Calculated properties

formula	symmetry	functional	result
WICl	No. 2	r2SCAN+rVV10	unit cell volume (Z = 6) 496.6 Å³; volume per atom 27.59 Å³
Ni<sub>2</sub>Cu<sub>3</sub>FePd	No. 1	EAM (force field)	cell volume (Z = 1) 84.52 Å³
TlK<sub>3</sub>Cs<sub>2</sub>I<sub>6</sub>	No. 12	r2SCAN+rVV10	unit cell volume (Z = 2) 1131 Å³; volume per atom 47.11 Å³
NiFe<sub>4</sub>	No. 166	r²SCAN	cell volume V (hexagonal axes) 174.8 Å³; number of atoms in the cell 15
NiPtCo<sub>4</sub>Fe<sub>4</sub>	No. 38	GGA-PBEsol	cell volume V 224.7 Å³; number of formula units Z 2; volume per atom 11.23 Å³
Sn<sub>3</sub>Pt<sub>2</sub>	No. 194	PET-OMat-S (machine-learned potential)	cell volume 223.5 Å³; number of atoms in the cell 10
GaAgPtIn	No. 216	MACE-MPA-0 (machine-learned potential)	cell volume 293.0 Å³; number of atoms in the cell 16
Ba3Ni3Zn	Cmcm	r²SCAN	unit-cell volume (28 atoms) 696.6 Å³
Ni<sub>8</sub>Te	No. 139	r²SCAN	unit-cell volume (Z = 2) 207.0 Å³
MgZr2S4	P2/m	r²SCAN	unit cell volume (7 atoms) 141.3 Å³; volume per atom 20.19 Å³
Al<sub>2</sub>PtRh<sub>2</sub>	No. 123	r²SCAN	unit cell volume (Z = 2) 137.3 Å³
SnAg<sub>4</sub>	No. 166	GGA-PBEsol	volume of the unit cell (hexagonal axes) 275.4 Å³; number of atoms in the cell 15
WVGe<sub>4</sub>	No. 26	GGA-PBEsol	volume of the unit cell (Z = 2) 182.5 Å³
BiSn<sub>2</sub>SbTe<sub>5</sub>	No. 1	r²SCAN	unit cell volume (18 atoms) 626.0 Å³
HfMo2Si2	I4/mmm	GGA-PBE	cell volume V (10 atoms) 164.3 Å³; volume per atom 16.43 Å³
V<sub>2</sub>Nb<sub>2</sub>CN<sub>3</sub>	No. 44	MACE-MPA-0 (machine-learned potential)	unit cell volume 161.8 Å³; number of formula units Z 2
Ge<sub>2</sub>Bi<sub>2</sub>Te<sub>5</sub>	No. 8	GGA-PBEsol	unit-cell volume 563.9 Å³; number of atoms in the cell 18
Fe<sub>2</sub>CoBa<sub>2</sub>O<sub>7</sub>	No. 113	r2SCAN+U	conventional cell volume (24 atoms) 391.0 Å³
Pd<sub>4</sub>PtTa<sub>2</sub>	No. 12	GGA-PBEsol	cell volume V 213.1 Å³; number of atoms in the cell 14; volume per atom 15.22 Å³
Mo<sub>2</sub>W<sub>32</sub>N<sub>35</sub>	No. 65	r²SCAN	unit cell volume 1587 Å³; number of atoms in the cell 138; volume per atom 11.50 Å³
V<sub>2</sub>Hf<sub>2</sub>C<sub>3</sub>	No. 12	SevenNet-l3i5 (machine-learned potential)	unit cell volume (14 atoms) 169.9 Å³; volume per atom 12.13 Å³
CoPrC<sub>2</sub>	No. 9	GGA-PBEsol	unit cell volume (16 atoms) 196.1 Å³
PbBaO<sub>3</sub>	No. 74	GGA-PBE	cell volume V (Z = 4) 328.2 Å³
Ag4Cd2SiGeS8	Pm	LDA	unit cell volume 342.5 Å³; number of atoms in the cell 16
Zn<sub>2</sub>Ni<sub>2</sub>La<sub>4</sub>BC	No. 139	optB86b-vdW	unit cell volume 428.7 Å³; number of atoms in the cell 20
BP4S3Br3	P21/m	r2SCAN+D4	unit cell volume 563.2 Å³; number of formula units Z 2
PuIrGe2	Immm	r²SCAN	unit cell volume (32 atoms) 620.5 Å³; volume per atom 19.39 Å³
trirutile WCr<sub>2</sub>O<sub>6</sub>	-	HSE	unit cell volume 185.6 Å³; number of formula units Z 2
SnCdPb<sub>2</sub>S<sub>4</sub>	No. 139	r²SCAN	volume of the conventional unit cell (32 atoms) 791.0 Å³; volume per atom 24.72 Å³
PdLi<sub>2</sub>Sb	No. 216	GGA-PBEsol	volume of the unit cell 249.4 Å³; number of atoms in the cell 16
rock salt ScN	No. 225	r²SCAN	unit-cell volume (Z = 4) 91.01 Å³
Y<sub>2</sub>CaSe<sub>3</sub>	No. 164	r²SCAN	unit-cell volume 147.4 Å³; number of formula units Z 1